Calculations on a defect pair of substitutional Bi and substitutional Bi in Si with DFT-HSE06 yield a complex binding energy for Bi_Si[+] + Bi_Si[+] ⇌ (Bi_Si–Bi_Si)[2+] (> 0 is attractive) of -0.45 eV, a complex binding energy for Bi_Si[0] + Bi_Si[+] ⇌ (Bi_Si–Bi_Si)[+] (> 0 is attractive) of -0.14 eV and a complex binding energy for Bi_Si[0] + Bi_Si[0] ⇌ (Bi_Si–Bi_Si)[0] (> 0 is attractive) of 0.14 eV.